{"compound": "cubic AlAuZn", "space_group": "F4̄3m", "method": "r2SCAN meta-GGA", "cell volume [Å³]": 217.2, "number of formula units Z": 4}
{"compound": "monoclinic Au₈NbPt₂Ta", "space_group": "C2/m", "method": "PET-OMat-S (machine-learned potential)", "cell volume [Å³]": 418.8, "number of atoms in the cell": 24}
{"compound": "trigonal CdS₃Se₃Zn₅", "space_group": "P3m1", "method": "r2SCAN meta-GGA", "cell volume [Å³]": 264.8, "number of atoms in the cell": 12, "volume per atom [Å³]": 22.07}
{"compound": "orthorhombic Ag₃AlCa₂", "space_group": "Fmmm", "method": "r2SCAN meta-GGA", "cell volume (Z = 8) [Å³]": 1114}
{"compound": "hexagonal Al₅BN₆", "space_group": "P6̄2m", "method": "r2SCAN+rVV10", "cell volume [Å³]": 140.9, "number of atoms in the cell": 12}
{"compound": "monoclinic Be₂P₃SbSi₂", "space_group": "C2", "method": "HSE06 hybrid DFT", "cell volume [Å³]": 292.2, "number of formula units Z": 2}
{"compound": "InGeSe", "space_group": "R-3m", "method": "r2SCAN+rVV10", "cell volume (hexagonal axes, 18 atoms) [Å³]": 491.8, "volume per atom [Å³]": 27.32}
{"compound": "rhombohedral Ca₂F₂MnSb₂Zn", "space_group": "R3m", "method": "r2SCAN meta-GGA", "cell volume (hexagonal axes) [Å³]": 516.0, "number of atoms in the cell": 24}
{"compound": "orthorhombic NbO₄Tl", "space_group": "Cmmm", "method": "GGA-PBEsol", "cell volume [Å³]": 158.0, "number of atoms in the cell": 12}
{"compound": "cubic CoOs", "space_group": "Pm3̄m", "method": "GGA-PBEsol", "cell volume (Z = 1) [Å³]": 24.34}
{"compound": "orthorhombic Al₂Bi₂Mn₂O₉", "space_group": "Pbam", "method": "PBE+U", "cell volume [Å³]": 407.1, "number of atoms in the cell": 30}
{"compound": "orthorhombic BeCsF₃", "space_group": "Pnma", "method": "HSE06+D3", "cell volume (Z = 4) [Å³]": 357.8, "volume per atom [Å³]": 17.89}
{"compound": "tetragonal Br₆SeTl₂", "space_group": "I4/m", "method": "PET-OMat-S (machine-learned potential)", "cell volume (18 atoms) [Å³]": 607.6, "volume per atom [Å³]": 33.76}
{"compound": "monoclinic GaLuO₃", "space_group": "Cm", "method": "GGA-PBE", "remark": "doubtful: the cells may differ in a second way, such as a distortion that only some of them made, so their differences needn't come from the stated change", "cell volume (Z = 4) [Å³]": 232.6, "volume per atom [Å³]": 11.63}
{"compound": "tetragonal GeS₄Zn₂", "space_group": "I4̄", "method": "r2SCAN+rVV10", "cell volume (Z = 2) [Å³]": 283.9}
{"compound": "Fe2O(BO3)", "space_group": "P21/c", "method": "r2SCAN+U", "cell volume [Å³]": 278.9, "number of atoms in the cell": 28}